Simulation summary

We ran DFT (r2SCAN) on Bi2La3Se (space group P-3m1, No. 164) and found that its K_0 is 57 GPa.
We ran r2SCAN+U on CrCuNa2F7 (space group Pnma, No. 62) and found that its K_0 is 52 GPa.
When Bi4Sb3Te (space group Pm, No. 6) is calculated with r2SCAN+rVV10, the K_0 is 40 GPa.
We ran r2SCAN+rVV10 on CdAg2GeTe4 (space group I-4, No. 82) and found that its K_0 is 46 GPa.
When Bi2Pt2Pd (space group R-3m, No. 166) is calculated with HISS, the K_0 is 122 GPa.
When GaCuPtMg (space group F-43m, No. 216) is calculated with hybrid DFT (HSE06), the K_0 is 127 GPa.
When Ti2CP (space group P63/mmc, No. 194) is calculated with MACE-MPA-0 (machine-learned potential), the K_0 is 195 GPa.
When Sn2Ge3Si3 (space group Amm2, No. 38) is calculated with SevenNet-0 (machine-learned potential), the K_0 is 59 GPa.
We ran r2SCAN+rVV10 on C28H18Eu2N4O16S2 (space group P-1, No. 2) and found that its K_0 is 28 GPa.
When Al3Ge (space group Pm-3m) is calculated with DFT (r2SCAN), the K_0 is 81 GPa.
We ran DFT (r2SCAN) on Al3PtHf3Si2 (space group P-62m, No. 189) and found that its K_0 is 148 GPa.
We ran DFT (r2SCAN) on NbMo6 (space group R-3m) and found that its K_0 is 258 GPa.
When Al3InP4 (space group P-43m, No. 215) is calculated with DFT (r2SCAN), the K_0 is 84 GPa.
We ran DFT (r2SCAN) on ZrK2O3 (space group Pnma, No. 62) and found that its K_0 is 51 GPa.
When C4H2CsN3O4 (space group P21/c, No. 14) is calculated with r2SCAN+rVV10, the K_0 is 22 GPa.
When RuZr2Sc (space group Immm, No. 71) is calculated with DFT (r2SCAN), the K_0 is 108 GPa.
We ran DFT (r2SCAN) on Ba2AgBiO6 (space group C2/m) and found that its K_0 is 78 GPa.
We ran DFT (r2SCAN) on SnZnK2Te4 (space group I-42m, No. 121) and found that its K_0 is 20 GPa.
When CuAuSr2P2 (space group P-6m2, No. 187) is calculated with PET-OMat-S (machine-learned potential), the K_0 is 63 GPa.
We ran DFT (LDA) on OsNbLiSi (space group F-43m, No. 216) and found that its K_0 is 217 GPa.
We ran DFT (r2SCAN) on Ga3CuBa2 (space group Pmm2, No. 25) and found that its K_0 is 41 GPa.
When Cu2C3N3H3I2 (space group Cmc21, No. 36) is calculated with DFT (r2SCAN), the K_0 is 17 GPa.
We ran r2SCAN+rVV10 on Sn2Sc2O7 (space group Pmmn, No. 59) and found that its K_0 is 200 GPa.
We ran DFT (r2SCAN) on BiSc2S (space group R-3m, No. 166) and found that its K_0 is 80 GPa.